Simulation summary

- Fe4Ti2O9 (P1), transition: Curie: r2SCAN+U disordered spins mean-field Curie temperature from disordered local moments 610 K